We ran r2SCAN+rVV10 on an Y4Se2S(0001) slab in R-3m (outermost layer Y, subsurface Se) and found that its directionally averaged tensile surface stress is 0.4 N/m.
When PdBaGe2 in Pmmn is calculated with r2SCAN, from the optical spectrum, the Drude plasma frequency is 3.95 eV.
When AlGaTb2O6 in P2_1/c is calculated with HSE06, the ΔEf is -3.1 eV atom⁻¹.
We ran HSE06 on Ga2Te2S in Imm2 and found that its computed band gap is 2.2 eV.
When PtCo in P-1 is calculated with PBEsol+DMFT, the largest long-lived d-shell local moment in the paramagnetic state is 1.210 μB, the instantaneous d-shell moment (maximum over sites) is 1.777 μB and the quasiparticle mass enhancement is 2.654.
When Ti4Co5Zn in P4/mmm is calculated with r²SCAN, the net magnetic moment μ is 0.0 μ_B/atom.
When InAg2Cs3F9 in P-3m1 is calculated with HSE06, the computed single-spin-channel band gap is 4.39 eV.
We ran r²SCAN on Co2Zr2Si in Cmmm and found that its minimum cobalt–silicon bond distance d_min is 2.28 Å and its minimum zirconium–cobalt bond distance d_min is 2.63 Å.
When orthorhombic InS is calculated with SCAN+rVV10, the computed largest gap near EF is 1.128 eV and the computed highest occupied to lowest unoccupied eigenvalue gap is 1.128 eV. As measured, InS (Pnnm) has a band gap of 2.07 eV (β, orthorhombic, indirect).
We ran r²SCAN on InZn4Sr2Si3 in P-4m2 and found that its mean imaginary part of the interband dielectric function from 800 to 2500 nm is 15.
We ran r²SCAN on AgBS2O8 in P4/ncc and found that its electric field gradient Vzz at Ag is -1.38 ×10²¹ V/m², its asymmetry parameter η of the Ag EFG tensor is 0.00, its electric field gradient Vzz at B is -0.104 ×10²¹ V/m², its asymmetry parameter η of the B EFG tensor is 0.00, its magnitude of CQ(B) is 0.102 MHz and its highest-frequency B NQR line is 0.051 MHz.
When Ba3MgAg2 in P4/mmm is calculated with r²SCAN, the ΔEf is -0.2 eV atom⁻¹.